Calculations on Ca2PdO3 [Immm] with r2SCAN yield a unit cell volume of 158.5 Å³ and a number of formula units Z of 2.